First-principles data

Experimentally, unstrained PbSe (Fm-3m) has an electron mass of 0.3 m_e (average weighted mass). WC gives B1 PbSe (+2.25% biaxial strain parallel to (001)) (remark: doubtful: the gap is so narrow that the bands may be inverted) a CBM effective mass of 0.10 m_0.
LAK gives hcp Zn (P63/mmc) an average DOS within approximately ±0.4 eV of the Fermi level of 0.164 states/eV per atom.
r²SCAN gives Be₅Mn (No. 216) a cell volume per atom of 8.8 Å3/atom.
r²SCAN predicts that Al₂SbAs (No. 160) has a smallest direct gap of the r2SCAN band structure underlying the model of 0.90 eV.